Calculated properties

Crystal & Symmetry & Method & Spontaneous magnetization [T] \\
\hline
orthorhombic NiFeGaO$_4$ & Imma & r²SCAN+U & 0.49 \\
monoclinic CaTiVO$_5$ & C2/c & r²SCAN+U & 0.12 \\